{"formula": "monoclinic Al1 Au11 Ca1", "sg": "C2/m", "xc": "r²SCAN", "volume of the unit cell (26 atoms) [Å³]": 487.5, "volume per atom [Å³]": 18.75}
{"formula": "trigonal barium nitride", "sg": "P-3m1", "xc": "SOGGA", "volume of the unit cell (Z = 1) [Å³]": 141.0}
{"formula": "orthorhombic Co3 Cu3 Pt1", "sg": "Imm2", "xc": "PET-OMat-S (machine-learned potential)", "volume of the unit cell [Å³]": 169.0, "number of formula units Z": 2}
{"formula": "monoclinic Hf3 N6 Nb2 Ti1", "sg": "C2/m", "xc": "PET-OMat-S (machine-learned potential)", "volume of the unit cell (24 atoms) [Å³]": 268.1}
{"formula": "half-Heusler LiMgBi", "xc": "r²SCAN", "volume of the unit cell [Å³]": 309.8, "number of formula units Z": 4}
{"formula": "wurtzite zinc telluride", "xc": "optB88-vdW", "volume of the unit cell [Å³]": 117.4, "number of atoms in the cell": 4}
{"formula": "chalcopyrite zinc tin nitride", "xc": "r²SCAN", "volume of the unit cell [Å³]": 215.5, "number of formula units Z": 4}
{"formula": "MoTaNbC3", "sg": "P4mm", "xc": "PET-OMat-S (machine-learned potential)", "volume of the unit cell [Å³]": 132.4, "number of formula units Z": 2, "volume per atom [Å³]": 11.03}
{"formula": "wurtzite cadmium oxide", "sg": "P63mc", "xc": "PBEsol", "volume of the unit cell (4 atoms) [Å³]": 64.34, "volume per atom [Å³]": 16.09}
{"formula": "hexagonal Nb1 Ni1 Sn1", "sg": "P63/mmc", "xc": "PET-OMat-S (machine-learned potential)", "volume of the unit cell [Å³]": 99.43, "number of formula units Z": 2}
{"formula": "Sc2WO6", "sg": "P21/c", "xc": "r²SCANh", "volume of the unit cell (Z = 4) [Å³]": 391.0}
{"formula": "L10 MnRh", "sg": "P4/mmm", "xc": "r²SCAN+rVV10", "volume of the unit cell [Å³]": 27.33, "number of formula units Z": 1}
{"formula": "tetragonal Ba8 Bi4 H2 O1", "sg": "I4/mmm", "xc": "PBE+D3(BJ)", "volume of the unit cell [Å³]": 1070, "number of atoms in the cell": 30}
{"formula": "zinc blende SiGe", "sg": "F-43m", "xc": "optB86b-vdW", "volume of the unit cell [Å³]": 175.6, "number of formula units Z": 4}
{"formula": "trigonal Ag1 Al2 Cu3", "sg": "P3m1", "xc": "EAM (force field)", "volume of the unit cell [Å³]": 87.26, "number of formula units Z": 1}
{"formula": "zinc blende aluminum arsenide", "xc": "r²SCAN", "volume of the unit cell (8 atoms) [Å³]": 183.6}
{"formula": "tetragonal Ba4 Cu1 Zn1", "sg": "P4/mmm", "xc": "r²SCAN", "volume of the unit cell [Å³]": 253.5, "number of atoms in the cell": 6}
{"formula": "tetragonal Al1 Co6 Fe5", "sg": "I4/mmm", "xc": "r²SCAN", "volume of the unit cell [Å³]": 273.6, "number of atoms in the cell": 24}
{"formula": "CoSn2", "sg": "Fm-3m", "xc": "SCAN+rVV10", "volume of the unit cell (12 atoms) [Å³]": 227.6}
{"formula": "tetragonal Al1 La4", "sg": "I4/m", "xc": "r²SCAN", "volume of the unit cell [Å³]": 317.9, "number of formula units Z": 2, "volume per atom [Å³]": 31.79}
{"formula": "tetragonal Pb1 S2 Sn1", "sg": "P4/mmm", "xc": "MACE-MPA-0 (machine-learned potential)", "volume of the unit cell (4 atoms) [Å³]": 104.6}
{"formula": "Au2Cu", "sg": "Cmcm", "xc": "EAM (force field)", "remark": "doubtful: it relaxed to a cell whose proportions differ from the given one's by over 8%", "volume of the unit cell (12 atoms) [Å³]": 184.1}
{"formula": "BaLa2Au", "sg": "P4mm", "xc": "PET-MAD-S 1.6 (machine-learned potential)", "volume of the unit cell (4 atoms) [Å³]": 142.8, "volume per atom [Å³]": 35.71}
{"formula": "trigonal Ga2 S1 Si1", "sg": "P-3m1", "xc": "r²SCAN+rVV10", "volume of the unit cell (8 atoms) [Å³]": 170.0}